Calculated properties

compound & space group & functional & result & expt. \\
\hline
Lu2O2S & P-3m1 & r2SCAN shifted to the HSE06 gap & onset of direct absorption at 1 per μm 4.78 eV; computed onset above band gap 0.60 eV; onset of direct absorption at 10 per μm 5.70 eV; direct absorption at 589 nm 0.00 per μm; efficiency of an ideal solar cell 0.5 μm thick by direct absorption 0.0 % & - \\
BAl₃N₂As₂ & Cm & GGA-PBEsol & lowest optical phonon at the zone centre (negative if imaginary) 87.16 cm⁻¹ & - \\
NaMoTeO₆ & P-31c & r²SCAN & Curie Weiss temperature -136 K & - \\
OsSbTe & P2₁/c & r²SCAN & energy above hull 0.0 meV/atom; cohesive energy 4.44 eV/atom; density 10.82 g/cm³; formation energy with spin-orbit coupling -0.113 eV/atom & density 10.96 g/cm³ (arsenopyrite type, 298 K, X-ray density) \\